Calculated properties

## MgZnGeO4 (P4_122, #91)
DFT-r2SCAN results
field gradient Vzz (Mg): -0.81 ×10²¹ V/m²
field gradient's asymmetry (Mg): 0.63
quadrupole coupling size (Mg): 3.88 MHz
highest NQR line (Mg): 1.09 MHz
field gradient Vzz (Zn): -2.43 ×10²¹ V/m²
field gradient's asymmetry (Zn): 0.93

## CuAgAu2 (Pmm2, #25)
DFT-r2SCAN results
field gradient Vzz (Cu): 0.64 ×10²¹ V/m²
field gradient's asymmetry (Cu): 0.12
quadrupole coupling size (Cu): 3.40 MHz
highest NQR line (Cu): 1.70 MHz
field gradient Vzz (Ag): 1.77 ×10²¹ V/m²
field gradient's asymmetry (Ag): 0.62

## Dy3SbO3 (C2/m, #12)
DFT-r2SCAN results
field gradient Vzz (Sb): 3.83 ×10²¹ V/m²
field gradient's asymmetry (Sb): 0.33
quadrupole coupling size (Sb): 50.3 MHz
highest NQR line (Sb): 14.8 MHz

## WFe4Zn (F-43m, #216)
DFT-r2SCAN results
field gradient Vzz (W): 0.00 ×10²¹ V/m²
field gradient Vzz (Fe): -9.01 ×10²¹ V/m²
field gradient's asymmetry (Fe): 0.00
field gradient Vzz (Zn): 0.00 ×10²¹ V/m²

## MgWIr2 (P4/mmm, #123)
DFT-r2SCAN results
field gradient Vzz (Mg): 0.01 ×10²¹ V/m²

## La2Au6Al3 (R-3c, #167)
DFT-r2SCAN results
field gradient Vzz (La): 6.69 ×10²¹ V/m²
field gradient's asymmetry (La): 0.00
quadrupole coupling size (La): 33.3 MHz
highest NQR line (La): 7.14 MHz
field gradient Vzz (Al): -1.17 ×10²¹ V/m²
field gradient's asymmetry (Al): 0.50

## MoRuSi (Pnma, #62)
DFT-r2SCAN results
field gradient Vzz (Mo): 4.60 ×10²¹ V/m²
field gradient's asymmetry (Mo): 0.96
quadrupole coupling size (Mo): 2.45 MHz
highest NQR line (Mo): 0.651 MHz
field gradient Vzz (Ru): 1.61 ×10²¹ V/m²
field gradient's asymmetry (Ru): 0.65

## NaGaP2Se6 (P-31c)
r2SCAN+rVV10 results
field gradient Vzz (Na): -0.164 ×10²¹ V/m²
field gradient's asymmetry (Na): 0.00
quadrupole coupling size (Na): 0.411 MHz
highest NQR line (Na): 0.206 MHz
field gradient Vzz (Ga): -1.24 ×10²¹ V/m²
field gradient's asymmetry (Ga): 0.00

## La3Mg7In2 (R-3m, #166)
DFT-r2SCAN results
field gradient Vzz (In): -9.30 ×10²¹ V/m²
field gradient's asymmetry (In): 0.00
quadrupole coupling size (In): 174 MHz
highest NQR line (In): 28.9 MHz

## C9H10N2O (P-1, #2)
r2SCAN+rVV10 results
field gradient Vzz (O): 16.3 ×10²¹ V/m²
field gradient's asymmetry (O): 0.90
quadrupole coupling size (O): 10.1 MHz
highest NQR line (O): 2.72 MHz

## Zr2Ru (I4/mmm, #139)
DFT-r2SCAN results
field gradient Vzz (Zr): 3.08 ×10²¹ V/m²
field gradient's asymmetry (Zr): 0.00
quadrupole coupling size (Zr): 13.1 MHz
highest NQR line (Zr): 3.94 MHz
field gradient Vzz (Ru): -0.68 ×10²¹ V/m²
field gradient's asymmetry (Ru): 0.00

## CaH4I2O10·4H2O (C2/c, #15)
r2SCAN+rVV10 results
field gradient Vzz (Ca): 2.31 ×10²¹ V/m²
field gradient's asymmetry (Ca): 0.23
quadrupole coupling size (Ca): 2.28 MHz
highest NQR line (Ca): 0.485 MHz
field gradient Vzz (I): -14.0 ×10²¹ V/m²
field gradient's asymmetry (I): 0.81

## CsCuHfTeSe2 (P21/m)
r2SCAN+rVV10 results
field gradient Vzz (Te): 11.3 ×10²¹ V/m²
field gradient's asymmetry (Te): 0.84

## Tl2Ca3Br8 (C2/m, #12)
r2SCAN+rVV10 results
field gradient Vzz (Tl): -5.40 ×10²¹ V/m²
field gradient's asymmetry (Tl): 0.04

## Y2Ni2In (P4/mbm, #127)
DFT-r2SCAN results
field gradient Vzz (Y): 4.07 ×10²¹ V/m²
field gradient's asymmetry (Y): 0.02
field gradient Vzz (Ni): 6.50 ×10²¹ V/m²
field gradient's asymmetry (Ni): 0.07
quadrupole coupling size (Ni): 25.5 MHz
highest NQR line (Ni): 12.7 MHz

## La6RhIr2Au (R3, #146)
DFT-r2SCAN results
field gradient Vzz (Rh): -1.99 ×10²¹ V/m²
field gradient's asymmetry (Rh): 0.00

## CoIrTe6 (R-3)
DFT-r2SCAN results
field gradient Vzz (Co): -1.11 ×10²¹ V/m²
field gradient's asymmetry (Co): 0.00
quadrupole coupling size (Co): 11.3 MHz
highest NQR line (Co): 2.42 MHz
field gradient Vzz (Te): -19.7 ×10²¹ V/m²
field gradient's asymmetry (Te): 0.94

## Mg3Au3Ga2 (C2/m, #12)
DFT-r2SCAN results
field gradient Vzz (Ga): -6.76 ×10²¹ V/m²
field gradient's asymmetry (Ga): 0.38
quadrupole coupling size (Ga): 27.9 MHz
highest NQR line (Ga): 14.3 MHz

## Sc2Mg2Cu3 (R-3m, #166)
DFT-r2SCAN results
field gradient Vzz (Sc): 3.02 ×10²¹ V/m²
field gradient's asymmetry (Sc): 0.00
quadrupole coupling size (Sc): 16.1 MHz
highest NQR line (Sc): 3.44 MHz
field gradient Vzz (Mg): -0.96 ×10²¹ V/m²
field gradient's asymmetry (Mg): 0.00

## TaW8Mo3 (C2/m, #12)
DFT-r2SCAN results
field gradient Vzz (Ta): -1.49 ×10²¹ V/m²
field gradient's asymmetry (Ta): 0.46
quadrupole coupling size (Ta): 114 MHz
highest NQR line (Ta): 24.0 MHz

## CsHg2TiI8 (P-1, #2)
r2SCAN+U+rVV10 results
field gradient Vzz (Cs): -6.71 ×10²¹ V/m²
field gradient's asymmetry (Cs): 0.40
quadrupole coupling size (Cs): 0.556 MHz
highest NQR line (Cs): 0.117 MHz
field gradient Vzz (Ti): 3.77 ×10²¹ V/m²
field gradient's asymmetry (Ti): 0.10

## SbTeCl (P6_3mc, #186)
r2SCAN+rVV10 results
field gradient Vzz (Sb): -2.13 ×10²¹ V/m²
field gradient's asymmetry (Sb): 0.00
quadrupole coupling size (Sb): 28.0 MHz
highest NQR line (Sb): 8.40 MHz
field gradient Vzz (Te): -6.32 ×10²¹ V/m²
field gradient's asymmetry (Te): 0.00

## SrPt2AlSn (P4/nmm, #129)
DFT-r2SCAN results
field gradient Vzz (Sr): 0.80 ×10²¹ V/m²
field gradient's asymmetry (Sr): 0.00
quadrupole coupling size (Sr): 5.90 MHz
highest NQR line (Sr): 0.983 MHz
field gradient Vzz (Al): -0.06 ×10²¹ V/m²
field gradient's asymmetry (Al): 0.00

## YMgAu2 (P4/mmm, #123)
DFT-r2SCAN results
field gradient Vzz (Y): -2.62 ×10²¹ V/m²
field gradient's asymmetry (Y): 0.00
field gradient Vzz (Mg): -0.06 ×10²¹ V/m²
field gradient's asymmetry (Mg): 0.00
quadrupole coupling size (Mg): 0.281 MHz
highest NQR line (Mg): 0.084 MHz